DFT results

compound & space group & method & result \\
\hline
RbKAuBi & P2_1/m & DFT-LDA & volume of the unit cell 267.6 Å³; number of atoms in the cell 8 \\
SrNi4Cu8 & I4/mmm & r2SCAN meta-GGA & volume of the unit cell 335.1 Å³; number of atoms in the cell 26 \\
VPd3Ni2Si2Ge & Pm & DFT (PBEsol) & volume of the unit cell 119.3 Å³; number of atoms in the cell 9 \\
RbAlH2 & Cmcm & HSE06 hybrid DFT & volume of the unit cell (16 atoms) 344.8 Å³ \\
NaNiOsO4 & Pmc2_1 & r²SCAN+U & volume of the unit cell (Z = 4) 295.7 Å³ \\
Cr3NiPb4 & P-3m1 & SevenNet-l3i5 (machine-learned potential) & volume of the unit cell (8 atoms) 184.4 Å³ \\
Li5PTe & P4/mmm & DFT (PBEsol) & volume of the unit cell 117.2 Å³; number of formula units Z 1 \\
Pr2Sn3Bi & Amm2 & r2SCAN meta-GGA & volume of the unit cell 351.6 Å³; number of atoms in the cell 12; volume per atom 29.30 Å³ \\
LaRuRhAs2 & I-4m2 & DFT (PBEsol) & volume of the unit cell 185.5 Å³; number of formula units Z 2 \\
TiMo3C3N & P3m1 & MACE-MPA-0 (machine-learned potential) & volume of the unit cell (8 atoms) 83.22 Å³ \\
antifluorite Mg2Sn & Fm-3m & vdW-DF2 & volume of the unit cell (Z = 4) 333.0 Å³; volume per atom 27.75 Å³ \\
Ba3CaTa4Ir4 & I4mm & r2SCAN meta-GGA & volume of the unit cell (24 atoms) 642.6 Å³; volume per atom 26.77 Å³ \\